Simulation summary

| Formula | Symmetry | System | Method | Result |
|---|---|---|---|---|
| Cs2PdH4 | P4_2/mnm | negative charge carriers (e⁻) | HSE06+SOC | Seebeck coefficient at 600 K (doping 1e+18 per cm³) -670 μV/K; Seebeck coefficient at 600 K (doping 1e+19 per cm³) -473 μV/K; Seebeck coefficient at 600 K (doping 1e+20 per cm³) -280 μV/K; Seebeck coefficient at 600 K (doping 1e+21 per cm³) -119 μV/K |
| Mg5NiAg2 | Pbam | - | DFT-r2SCAN | width of hyperbolic range 0.00 eV; mean interband ε2 from 800 to 2500 nm 32 |
| Cu8O7 | I-4m2 | - | DFT-r2SCAN | volume 11.2 Å³/atom |
| Li2YSbTe3Se | Pm | - | PET-OMAD-S (machine-learned potential) | formation energy -0.96 eV/atom |
| GaPoBr | P2_1/c | bromine vacancy | DFT-HSE06 | transition level above valence band (+1/0) 1.26 eV; transition level below conduction band (+1/0) 0.93 eV; transition level above valence band (0/-1) 1.27 eV; transition level below conduction band (0/-1) 0.93 eV |
| TaMoSe3Te | Pmm2 | iron substitutional on molybdenum (next to 4 Se and 2 Te), doped with 12.5% iron | rVV10 | density of states within about 0.4 eV of the Fermi level 0.561 states/eV per atom; spin polarisation near the Fermi level -4.96 %; net spin moment of the cell 0.992 μB; largest spin moment on one atom 1.153 μB |
| FeSi3 | P-1 | - | the learned potential PET-OMATPES, at its own relaxed structure and not DFT's | volume in a learned potential, at its own relaxed structure 14.19 Å³ per atom; formation energy in a learned potential, at its own relaxed structures -0.031 eV per atom; energy above rivals in a learned potential, at its own relaxed structures 165 meV per atom |
| Sc4Co2Pd5Sn4 | P-42m | - | DFT-r2SCAN | net magnetic moment 0.00 μB/atom |
| CaGa2As2 | P2/m | - | DFT-r2SCAN | formation energy -0.77 eV/atom |
| Hf2FePtSb2 | I-42d | -1.2% (001) biaxial strain | DFT-HSE06 | lattice constant a 6.127 Å; lattice constant c 12.38 Å; density 12.17 g/cm³; mean distance to the nearest neighbour 2.627 Å; shortest distance from Hf to its first shell of neighbours 2.618 Å; longest distance from Hf to its first shell of neighbours 3.242 Å |
| La6SnAs2Se3 | C2/m | - | r2SCAN+rVV10 | volume 29.9 Å³/atom |
| Sc2Pd2Sn | R-3m | - | DFT-r2SCAN | absorption of a small sphere in water (400 to 700 nm) 14 μm²/μm³; absorption of a small sphere in water (700 to 1350 nm) 4.4 μm²/μm³ |